Simulation summary

According to r²SCAN, In₉Au₁₁ (space group C2/m, #12) has an average Bader volume per Au atom of 22.5 Å³ and an average Bader volume per In atom of 19.1 Å³.
At the MS1 level, a substitutional iridium impurity at the gallium site in cubic gallium arsenide (1 of 16 replaced) (remark: doubtful: the moment doesn't fit the electron count, so bands are partly filled on this k-mesh) shows a total magnetization of the cell of 0.676 μ_B and a largest local magnetic moment (spin contribution) of 0.242 μ_B.
At the r²SCAN level, the (10-11) surface of Zr9Mo4B (space group P63/mmc) (ending in half a plane of Mo over Zr) shows a shift of the outer Mo atoms toward the vacuum, relative to the slab midplane of -0.21 Å.
At the r²SCAN level, the (015) surface of WNi2 (space group Immm) (no spin) shows a WF of 5.1 eV.
At the r²SCAN+U level, a neutral nickel vacancy in Sc₃FeNiLi₃O₈ (space group P2, #3) shows a ΔM_tot per vacancy of 4 μ_B.
According to r²SCAN, TiCa₆O₈ (space group Fm3̄m, #225) has a compression modulus of 115 GPa.
According to r²SCAN, V₂Cu₂BaO₈ (space group I4̄2d, #122) has a density of states effective mass for electrons of 16 m0, a Nc at 300 K of 1.7e+21 cm^-3, a separation between the lowest conduction band and the next one of the same spin of 0.00 eV, a mh of 19 m0, a mdh* of 13 m0 and an effective density of states for holes at T = 300 K of 1.2e+21 cm^-3.
According to r²SCAN with spin–orbit coupling, PaI₄Cl (space group I4/m, #87) has a VB spin splitting of 0.00 meV, a k-linear spin-splitting coefficient of the valence band of 0.00 eV Å, an energy separation of the spin-split conduction bands of 0.00 meV and a conduction-band spin-splitting constant α of 0.00 eV Å.
According to GGA-PBEsol, Ba2PtCuSb2 (space group P-6m2) has a heat of formation of -0.8 eV/atom.
According to PBE0, NaNO2 (space group Imm2) has an isotropic shear modulus of 12.7 GPa, a tensile modulus (isotropic) of 32.8 GPa, an aggregate Poisson's ratio of 0.292, a C11 of 32.0 GPa, a C12 of 18.1 GPa and a C13 of 12.2 GPa.
At the r²SCAN shifted to the HSE06 gap level, Na4MgNp3N8 (space group R-3m) shows a refractive index in the long-wavelength limit of 2.58, an optical dielectric constant of 6.67, a n at 589 nm of 2.81, an optical birefringence (λ → ∞) of 0.561, an optical birefringence at 589 nm of 0.711 and an energy at which direct absorption first reaches 1 per micrometre of 2.62 eV.
At the r²SCAN+U level, FeAg₂F₅ (space group Immm, #71) shows an Ag rms displacement from equilibrium along a, ⟨u_a²⟩^(1/2), at 298 K of 0.111 Å, an rms displacement u_rms of Ag along [010] at T = 298 K of 0.142 Å, an rms displacement of Ag along c at 298 K of 0.138 Å, a Fe rms displacement from equilibrium along a, ⟨u_a²⟩^(1/2), at 298 K of 0.078 Å, an rms displacement u_rms of Fe along [010] at T = 298 K of 0.091 Å and an rms displacement of Fe along c at 298 K of 0.112 Å.
At the GGA-PBEsol level, V₂Na₂MgBaO₈ (space group P3̄, #147) shows a lowest zone-centre optic mode frequency (negative when imaginary) of 50.46 cm-1, a mean electronic dielectric constant ε∞ of 3.494, a zero-frequency electronic refractive index (directional average) of 1.869 and a signed birefringence (nε − nω) of -0.035.
According to r²SCAN+rVV10, the (100) facet of AgCs₂Cl₃ (space group Pnma, #62) (terminated by Cs over Cl, from the bulk band edges) has a surface ionisation energy of 5.0 eV.
According to r²SCAN+SOC, Y₄ZnC₂Bi (space group P6̄m2, #187) has a N(E) within ~0.2 eV of EF of 0.734 states/eV per atom.
At the r²SCAN level, the (601̄) facet of Mg₄CuO₅ (space group C2/m, #12) (terminated by Mg4CuO5 over Mg4CuO5) shows a calculated surface electronic gap of 0.54 eV.